Compound & Space group & System & Functional & Conduction-band deformation potential [eV] \\
\hline
ordered RbNaSnSbBr0.5Cl0.5 & P-3m1, trigonal & - & strained cells' levels (r2SCAN, without spin-orbit coupling) & 2.4 \\
GeSbTe & P3m1 & temperature: 900, bands: hse06, carriers: electrons, doping: 19 & strained cells' levels (r2SCAN, without spin-orbit coupling) & 3.5 \\
ordered Mg0.5Hg0.5Te & I-42d, tetragonal & temperature: 900, bands: hse06, carriers: electrons, doping: 19 & strained cells' levels (r2SCAN, without spin-orbit coupling) & 4.3 \\